Simulation summary

formula, space group, case, functional, result
rhombohedral CdTiO₃, -, (011̄2) face, r2SCAN meta-GGA, surface energy 1.05 J/m2
Ga3AsTe3, R3m, at 1.5 GPa, optB88-vdW, density of states within about 0.2 eV of the Fermi level 0.318 states/eV per atom